[r²SCAN] barium samarium magnesium nitride (Ba2SmMgN3) in No. 62: formation energy = -0.87 eV per atom
[r²SCAN+rVV10] Tl2PtBr2Cl2 in Pmm2: formation energy = -0.82 eV per atom
[r²SCAN+rVV10] copper scandium selenide (CuSc5Se4) in No. 87: calculated band gap = 0.00 eV
[r²SCAN] Ho5Si3B in No. 193: absorption of a small sphere in water (400 to 700 nm) = 17 μm²/μm³, absorption of a small sphere in water (700 to 1350 nm) = 6.9 μm²/μm³
[SOGGA] tantalum tin selenide (Ta2SnSe4) in No. 44: density of states within about 0.2 eV of the Fermi level = 0.378 states/eV per atom
[r²SCAN with HSE06 band edges] SrHfSi3O9 in P-6c2, Al on Si's site, in the growth that favours it most (remark: further charges may be stable): formation energy with Fermi level at valence band top (charge 0) = 2.09 eV, formation energy with Fermi level at valence band top (charge -1) = 3.86 eV
[Boltzmann equation in r²SCAN+U] rubidium copper oxide (Rb4Cu6O5) in No. 190, temperature: 300: mean width of the phonons, as a share of their frequency, at 300 K by the Boltzmann equation in r2SCAN+U = 6.10 %, share of the lattice thermal conductivity that is tunnelling between modes at 300 K by the Boltzmann equation in r2SCAN+U = 47.00 %
[r²SCAN+rVV10] cubic strontium zirconate (100) with a hexagonal cadmium sulfide (10-10) overlayer: shortest distance across = 2.16 Å, interface dipole = 2.14 eV
[r²SCAN] Ti4CrAu3 in P4/mmm: field gradient Vzz (Cr) = 4.47 ×10²¹ V/m², field gradient's asymmetry (Cr) = 0.00, quadrupole coupling size (Cr) = 16.2 MHz, highest NQR line (Cr) = 8.11 MHz
[HSE06] copper magnesium vanadium oxide (CuMgVO4) in No. 63, oxygen vacancy, on the 8g position, fractional coordinates 0.25, 0.02, 0.25 (remark: further charges may be stable): transition level above valence band (+2/+1) = 1.08 eV, transition level below conduction band (+2/+1) = 1.56 eV, transition level above valence band (+1/0) = 1.35 eV, transition level below conduction band (+1/0) = 1.28 eV
[r²SCAN] K9MnGa4O14H4F4 in No. 21: calculated band gap = 0.17 eV
[LDA] Pd6Te5S in R32: density of states within about 0.4 eV of the Fermi level = 0.510 states/eV per atom